DFT results

VPd6Bi (space group P4/mmm); r2SCAN; V spin moment magnitude (with SOC): 1.87 μB
Fe2Pt2Cu3 (space group C2/m); r2SCAN; Fe spin moment magnitude (with SOC): 3.18 μB; Pt spin moment magnitude (with SOC): 0.31 μB; net spin moment with SOC: 6.91 μB per formula unit
BaNi$_2$Ir (space group R3m); r2SCAN; Ni spin moment magnitude (with SOC): 0.33 μB; Ir spin moment magnitude (with SOC): 0.29 μB; net spin moment with SOC: 0.84 μB per formula unit
Co2Pt4CuAu (space group P4mm); r2SCAN; Co spin moment magnitude (with SOC): 2.21 μB; net spin moment with SOC: 5.14 μB per formula unit
Ta$_2$NbFe$_8$Al (space group P3m1); r2SCAN; Nb spin moment magnitude (with SOC): 0.37 μB; net spin moment with SOC: 15.93 μB per formula unit
K$_4$MnNp$_3$O$_{12}$ (space group Im$\bar{3}$m); r2SCAN; Mn spin moment magnitude (with SOC): 4.21 μB; Np spin moment magnitude (with SOC): 0.98 μB
Cr2Ni3Pt4 (space group C2/m); r2SCAN; Cr spin moment magnitude (with SOC): 2.79 μB
U$_3$ZrSb$_5$ (space group P6$_3$/mcm); r2SCAN+rVV10; U spin moment magnitude (with SOC): 2.38 μB